{"formula": "Sr2ZnIn2", "sg": "Amm2", "xc": "DFT-r2SCAN", "⟨q_Bader⟩(Sr) [e]": 1.30, "⟨q_Bader⟩(Zn) [e]": -0.61, "⟨q_Bader⟩(In) [e]": -1.00}
{"formula": "magnesium titanium boride (Mg₂TiB₆)", "sg": "Pbam, No. 55", "case": "(311) facet", "xc": "DFT-r2SCAN", "surface energy γ [J/m2]": 2.00}